Simulation summary

Calculations on NaBaSb (P-62m) with r2SCAN+rVV10 yield a magnetic moment of 0.00 μB/formula unit.
Calculations on NbVO4 (#12) with PBEsol (remark: other calculations of this phase find no net moment) yield a magnetic moment of 1.99 μB/formula unit.
With HSE06, we obtain for orthorhombic barium cerium oxide (#62) a magnetic moment of 0.00 μB/formula unit.
With SCAN, we obtain for CrKSe2 (#166) a magnetic moment of 3.0 μB/formula unit.
Calculations on PuInCaCl6 (#163) with r2SCAN+U yield a magnetic moment of 5.00 μB/formula unit.
Calculations on OsLiCl6 (#148) with r²SCAN (remark: another spin order may be lower) yield a magnetic moment of 3.00 μB/formula unit.
Calculations on ZrLa3O (#221) with r2SCAN+rVV10 yield a magnetic moment of 0.00 μB/formula unit.
Calculations on CuAuCo2 (#123) with TPSS (remark: another spin order may be lower) yield a magnetic moment of 3.58 μB/formula unit.
Calculations on V2Ba2O5 (#123) with r²SCAN yield a magnetic moment of 0.00 μB/formula unit.
With PBEsol, we obtain for Sn2Te3 (R-3m) a magnetic moment of 0.00 μB/formula unit.
With PBEsol, we obtain for Zr3Mg2N5 (#71) a magnetic moment of 0.00 μB/formula unit.
With r²SCAN, we obtain for Sr3SbBr3 (#214) a magnetic moment of 0.00 μB/formula unit.
With r²SCAN, we obtain for ZrPa (#62) a magnetic moment of 0.00 μB/formula unit.
Calculations on BaMg(CO3)2 (R-3m) with HSE06 yield a magnetic moment of 0.00 μB/formula unit.
With rev-vdW-DF2, we obtain for TaMnPt2 (Fmmm) (remark: another spin order may be lower) a magnetic moment of 2.79 μB/formula unit.
Calculations on Bi2PoSe2 (#166) with r2SCAN+rVV10 yield a magnetic moment of 0.00 μB/formula unit.
With r²SCAN, we obtain for La3BN8C3 (#10) a magnetic moment of 0.00 μB/formula unit.
Calculations on MgIn2Te4 (I-4) with r2SCAN+rVV10 yield a magnetic moment of 0.00 μB/formula unit.
With r²SCAN, we obtain for Cd3Au2Ba (#191) a magnetic moment of 0.00 μB/formula unit.
With r2SCAN+U, we obtain for PuInMgCl6 (#163) a magnetic moment of 5.00 μB/formula unit.
Calculations on VFeSr2O6 (#87) with PBE+U yield a magnetic moment of 0.00 μB/formula unit.
With r²SCAN, we obtain for IrRh2O6 (#136) (remark: the magnetic order is undecided) a magnetic moment of 0.49 μB/formula unit.
Calculations on TiAl3-type Pd3Ta with HSE06+D3 yield a magnetic moment of 0.00 μB/formula unit.
Calculations on GaYSb2O8 (#13) with HSE06 yield a magnetic moment of 0.00 μB/formula unit.
With PBE+D3, we obtain for hexagonal MnPtGa (P63/mmc) (remark: in its own antiferromagnetic order) a magnetic moment of 0.00 μB/formula unit.
With r²SCAN, we obtain for AgRh5Sc2B2 (#123) a magnetic moment of 0.00 μB/formula unit.
Calculations on full-Heusler SnPd2Lu with r²SCAN yield a magnetic moment of 0.00 μB/formula unit.
Calculations on HgK2SiSe4 (#121) with r2SCAN+rVV10 yield a magnetic moment of 0.00 μB/formula unit.
Calculations on Li6SrPb2O6 (R-3) with r²SCAN yield a magnetic moment of 0.00 μB/formula unit.
Calculations on Cs2InCrBr6 (Fm-3m) with r2SCAN+SOC (remark: not the ground state) yield a magnetic moment of 3.00 μB/formula unit.
Calculations on Heusler AlHfNi2 (#225) with optB86b-vdW yield a magnetic moment of 0.00 μB/formula unit.
Calculations on CuY2B4O10 (#14) with r²SCAN yield a magnetic moment of 1.00 μB/formula unit.